We ran r²SCAN+rVV10 and r²SCAN on GaSe2 [P1, no. 1] (remark: signs depend on the cell's orientation) and found that its piezoelectric coefficient d21 is 2.9 pC/N, its piezoelectric coefficient d22 is 22.2 pC/N, its piezoelectric coefficient d23 is -3.1 pC/N, its piezoelectric coefficient d24 is 0.3 pC/N, its piezoelectric coefficient d25 is -0.5 pC/N and its piezoelectric coefficient d26 is 25.1 pC/N.